First-principles data

CaBeGe (I41md) / r2SCAN / blueshift of the highest-frequency Raman-active mode under 1% linear compression 17.8 cm⁻¹